Computed values

YRhGa₆ intermetallic in P4/mmm, tetragonal by r²SCAN => energy above hull 45 meV/atom, cohesive energy 3.83 eV/atom, states at Fermi level 0.28 per eV per atom, unenhanced Sommerfeld coefficient 5.20 mJ/(mol K²), density 7.04 g/cm³
rubidium scandium hafnium selenide Rb₃Sc₃HfSe₈ in R3̄m, rhombohedral by r2SCAN+rVV10 => isochoric heat capacity (50 K) 142 J/(mol K), isochoric heat capacity (100 K) 268 J/(mol K), isochoric heat capacity (200 K) 340 J/(mol K), isochoric heat capacity (298 K) 358 J/(mol K), isochoric heat capacity (600 K) 370 J/(mol K), isochoric heat capacity (1000 K) 372 J/(mol K)
Pu2C3-type La₂C₃ by r²SCAN => energy above hull 14 meV/atom, cohesive energy 6.44 eV/atom, states at Fermi level 0.46 per eV per atom, unenhanced Sommerfeld coefficient 5.35 mJ/(mol K²), density 6.04 g/cm³; vs experimental value: Sommerfeld coefficient = 10.6 mJ/(mol K²) (Pu2C3 type), density = 6.078 g/cm³ (X-ray)
SrCaPt₂Ga₂ intermetallic in P3̄m1, trigonal by r²SCAN => energy above hull 36 meV/atom, cohesive energy 4.40 eV/atom, states at Fermi level 0.54 per eV per atom, unenhanced Sommerfeld coefficient 7.62 mJ/(mol K²), density 8.11 g/cm³, formation energy with spin-orbit coupling -0.898 eV/atom
Y5RhIn4 in P4/mmm by r²SCAN => energy above hull 44 meV/atom, cohesive energy 4.23 eV/atom, states at Fermi level 0.45 per eV per atom, unenhanced Sommerfeld coefficient 10.7 mJ/(mol K²), density 6.64 g/cm³
Ge3SiO8 in P3221 by r²SCAN => vibrational entropy (50 K) 17 J/(mol K), vibrational entropy (100 K) 56 J/(mol K), vibrational entropy (200 K) 138 J/(mol K), vibrational entropy (298 K) 210 J/(mol K), vibrational entropy (600 K) 373 J/(mol K), vibrational entropy (1000 K) 514 J/(mol K)
Ni₃In₄ intermetallic in C2/m, monoclinic, (001) facet, 4.9 Å slab by PBEsol+DMFT => electronic heat capacity coefficient γ 13.713 mJ/(mol K²)
nickel gallium antimonide Ni₆GaSb in P4/mmm, tetragonal by r²SCAN => energy above hull 6 meV/atom, cohesive energy 4.36 eV/atom, states at Fermi level 0.61 per eV per atom, unenhanced Sommerfeld coefficient 11.52 mJ/(mol K²), density 9.57 g/cm³, formation energy with spin-orbit coupling -0.196 eV/atom
Sr7Os4O19 in C2/m by r²SCAN => vibrational entropy (50 K) 66 J/(mol K), vibrational entropy (100 K) 216 J/(mol K), vibrational entropy (200 K) 495 J/(mol K), vibrational entropy (298 K) 717 J/(mol K), vibrational entropy (600 K) 1176 J/(mol K), vibrational entropy (1000 K) 1545 J/(mol K)
indium gallium oxide In₂Ga₄O₉ in P3̄c1, trigonal by r²SCAN => isochoric heat capacity (50 K) 33 J/(mol K), isochoric heat capacity (100 K) 106 J/(mol K), isochoric heat capacity (200 K) 222 J/(mol K), isochoric heat capacity (298 K) 285 J/(mol K), isochoric heat capacity (600 K) 346 J/(mol K), isochoric heat capacity (1000 K) 364 J/(mol K)
Mg₃Ga₂ intermetallic in P4/mbm, tetragonal by r²SCAN => energy above hull 37 meV/atom, cohesive energy 2.29 eV/atom, states at Fermi level 0.36 per eV per atom, unenhanced Sommerfeld coefficient 4.20 mJ/(mol K²), density 3.56 g/cm³
lithium calcium bromide Li₂CaBr₄ in C2/m, monoclinic by r2SCAN+rVV10 => vibrational entropy (50 K) 51.1 J/(mol K), vibrational entropy (100 K) 115.5 J/(mol K), vibrational entropy (200 K) 209.3 J/(mol K), vibrational entropy (298 K) 273.0 J/(mol K), vibrational entropy (600 K) 390.6 J/(mol K), vibrational entropy (1000 K) 478.8 J/(mol K)